First-principles data

Calculations on orthorhombic Ca<sub>3</sub>AsN with r2SCAN meta-GGA yield an average on-site force constant of Ca of 96 N/m, an average on-site force constant of As of 65 N/m and an average on-site force constant of N of 136 N/m.